RhCaSi2P (space group I4mm) / DFT (r2SCAN) / volume: 16.8 Å³/atom
Pt2CsSe3 (space group R-3m) / r2SCAN+rVV10 / volume: 27.9 Å³/atom